First-principles data

r²SCAN+rVV10 gives Fe₂RaSe₄ in I4/m (at T = 300 K) a frequency below which heat is carried (50%) of 74 cm-1 and a frequency below which heat is carried (90%) of 266 cm-1. r²SCAN+rVV10 predicts that VCrS₄ in P6̄m2 (at T = 300 K) has a frequency below which heat is carried (50%) of 99 cm-1 and a frequency below which heat is carried (90%) of 195 cm-1. r²SCAN predicts that IrMgAgF₆ in P3̄1c (at T = 600 K) has a frequency below which heat is carried (50%) of 44 cm-1 and a frequency below which heat is carried (90%) of 163 cm-1. r²SCAN predicts that GaZrHf in Fmmm (at T = 600 K) has a frequency below which heat is carried (50%) of 65 cm-1 and a frequency below which heat is carried (90%) of 139 cm-1. r²SCAN gives WRu7 in P-6m2 (at 300 K) a frequency below which heat is carried (50%) of 135 cm-1 and a frequency below which heat is carried (90%) of 203 cm-1. r²SCAN+U+rVV10 predicts that gamma-FeO(OH) in Cmc21 (at 600 K) has a frequency below which heat is carried (50%) of 80 cm-1 and a frequency below which heat is carried (90%) of 270 cm-1. r²SCAN gives α-Zr₂N₂S (at T = 600 K) a frequency below which heat is carried (50%) of 116 cm-1 and a frequency below which heat is carried (90%) of 253 cm-1. r²SCAN+rVV10 gives HgCs₂O₂ in I4/mmm (at T = 300 K) a frequency below which heat is carried (50%) of 35 cm-1 and a frequency below which heat is carried (90%) of 80 cm-1. r²SCAN+U predicts that CrZnKF₆ in P3̄1c (at T = 300 K) has a frequency below which heat is carried (50%) of 54 cm-1 and a frequency below which heat is carried (90%) of 183 cm-1. r²SCAN predicts that M'-type TaTbO₄ (at T = 600 K) has a frequency below which heat is carried (50%) of 68 cm-1 and a frequency below which heat is carried (90%) of 371 cm-1. r²SCAN+rVV10 predicts that Ga₂MgSe₂S₂ in R3̄m (at T = 600 K) has a frequency below which heat is carried (50%) of 63 cm-1 and a frequency below which heat is carried (90%) of 109 cm-1. r²SCAN gives AlCmO₃ in R3̄c (at T = 300 K) a frequency below which heat is carried (50%) of 89 cm-1 and a frequency below which heat is carried (90%) of 466 cm-1. r²SCAN gives CuCrHfS4 in Imma (at 300 K) a frequency below which heat is carried (50%) of 38 cm-1 and a frequency below which heat is carried (90%) of 121 cm-1. r²SCAN predicts that MgGeTeO₆ in P3̄1c (at T = 300 K) has a frequency below which heat is carried (50%) of 95 cm-1 and a frequency below which heat is carried (90%) of 209 cm-1. r²SCAN gives MnLa₄OSe₆ in P6₃mc (at T = 300 K) a frequency below which heat is carried (50%) of 38 cm-1 and a frequency below which heat is carried (90%) of 139 cm-1. r²SCAN+U predicts that UCa₂K₃O₆ in C2/m (at T = 300 K) has a frequency below which heat is carried (50%) of 62 cm-1 and a frequency below which heat is carried (90%) of 232 cm-1.